DFT results

With HSE06 with spin-orbit coupling, we obtain for tetradymite Bi<sub>2</sub>Te<sub>2</sub>S a HSE06+SOC band gap of 0.33 eV and an E<sub>inv</sub> (HSE06, negative for inverted bands) of -0.38 eV.